First-principles data

compound, symmetry, system, functional, remark, result, experiment
HfZrO4, "Pc, No. 7", "H–Si complex (H_i–Si_Hf), long-range-ordered alloy", HSE, -, transition level above valence band (+1/-1) 3.61 eV; transition level below conduction band (+1/-1) 1.97 eV, -
monoclinic K3Ca2IrO6, "C2/m, No. 12", -, r²SCAN, -, energy above hull 24 meV/atom; cohesive energy 4.55 eV/atom; density 4.57 g/cm³; formation energy with spin-orbit coupling -1.985 eV/atom, -
Ag2Ga2Te3Se, C2, holes, r2SCAN+SOC, "The undoped crystal's own electrons and holes change the coefficient by 10 μV/K or more up to 10¹⁸ per cm³ at 900 K, and the second set's often at heavier doping and lower temperature too. Those values hang on the gap, and on giving electrons and holes the same relaxation time. r2SCAN usually makes a gap too narrow. HSE06 gives these bands a gap of 1.11 eV", Seebeck coefficient at 300 K (doping 1e+18 per cm³) 377 μV/K; Seebeck coefficient at 300 K (doping 1e+19 per cm³) 203 μV/K; Seebeck coefficient at 300 K (doping 1e+20 per cm³) 99 μV/K; Seebeck coefficient at 300 K (doping 1e+21 per cm³) 38 μV/K, -
tetragonal Mg10PtBi4, "I4/m, No. 87", -, r2SCAN+rVV10, -, electron effective mass 0.13 electron masses, -
orthorhombic K2BaOsO5, "Immm, No. 71", -, r²SCAN, -, electron density of states mass 1.5 m_e; effective density of conduction states at 300 K 4.4e+19 per cm³; distance to the next conduction band of its spin 0.73 eV; hole mass 11 m_e; hole density of states mass 13 m_e; effective density of valence states at 300 K 1.2e+21 per cm³, -
double perovskite La2MgGeO6, -, Mg-on-La antisite (Mg_La), r2SCAN with HSE06 band edges, further charges may be stable, transition level above valence band (+1/-1) 0.97 eV; transition level below conduction band (+1/-1) 5.02 eV, -
cubic LaRu2(111) on top of tetragonal MgF2(101), -, -, r2SCAN+rVV10, this method failed a lab check: work of separation, work of separation 0.80 J/m², -
tetragonal PbZrO4, "I4_1/a, No. 88", electron transport, HSE06+SOC, -, Seebeck coefficient at 900 K (doping 1e+18 per cm³) -536 μV/K; Seebeck coefficient at 900 K (doping 1e+19 per cm³) -340 μV/K; Seebeck coefficient at 900 K (doping 1e+20 per cm³) -161 μV/K, -
orthorhombic Ba2MnScS5 (010), "Cmc2_1, No. 36", "top layer S, then S and Mn", r2SCAN+rVV10, -, work function 5.15 eV, -
BeMgSi2As4, I-42m, -, BEEF-vdW, -, elastic Debye temperature 388.8 K, -
InGaZnO4, P2/m, "vacancy of In next to interstitial H, an ordered alloy", HSE, the host may rearrange around v_In–H_i(0); the host may rearrange around v_In(0), binding energy (positive if they attract) (between neutral defects) 3.19 eV, -
Al, -, -, LDA, -, bulk modulus 85 GPa, bulk modulus 76 GPa (fcc)
monoclinic Li6Ho(BO3)3, "P2_1/c, No. 14", "Ho-on-Li antisite (Ho_Li), on the 4e position, fractional coordinates 0.43, 0.0, 0.32", HSE, further charges may be stable; 4f levels left out, transition level above valence band (+2/0) 5.10 eV; transition level below conduction band (+2/0) 1.49 eV; transition level above valence band (0/-2) 5.98 eV; transition level below conduction band (0/-2) 0.61 eV, -
trigonal RbTlSe, "P3m1, No. 156", -, r2SCAN+rVV10, -, energy above hull 42 meV/atom; cohesive energy 2.81 eV/atom; density 5.65 g/cm³; formation energy with spin-orbit coupling -0.824 eV/atom, -
3C-SiC, F-43m, Sb on Si's site, HSE, further charges may be stable, transition level below conduction band (+1/0) 0.04 eV, -
tetragonal ZrSnO4, "I-4m2, No. 119", -, r²SCAN, -, hole mass (in the ab plane) 4.3 m_e; hole mass (along c) 5.0 m_e, -